DFT results

DFT (r2SCAN) run on ordered ZrGa1.5Al1.5 in Pmmm, #47 finished: small-sphere absorption in water over the 400–700 nm range = 14 μm²/μm³, small-sphere absorption in water over the 700–1350 nm range = 5.1 μm²/μm³
DFT (r2SCAN) run on PdAgZn5 in Imma, #74 finished: Vzz at the Pd nucleus = 2.55 ×10²¹ V/m², Pd quadrupolar asymmetry parameter ηQ = 0.15, magnitude of CQ(Pd) = 40.6 MHz, Pd NQR frequency ν_NQR (highest line) = 12.1 MHz, Vzz at the Ag nucleus = -4.32 ×10²¹ V/m², Ag quadrupolar asymmetry parameter ηQ = 0.04